Task: estimate the vdW-DF-cx result for RbCuVN2 (P-4m2, #115).
Answer: cell volume (Z = 1) 79.53 Å³

Q: What does r2SCAN give for CeNi5 (P6/mmm)?
A: The conventional cell volume (6 atoms) is 80.34 Å³.

Q: What does r2SCAN give for PbIn2O4 (Fd-3m, #227)?
A: The conventional cell volume is 853.4 Å³, the number of atoms in the cell is 56 and the volume per atom is 15.24 Å³.

Q: What does PBE0-1/3 give for ordered CoAsSe0.25S0.75 (R3, #146)?
A: The volume of the unit cell (hexagonal axes) is 524.0 Å³ and the number of atoms in the cell is 36.